Within B3LYP, In3AlPAs3 (Pmm2) (at 4 GPa) is found to have a mean atomic volume of 25.7 A^3/atom.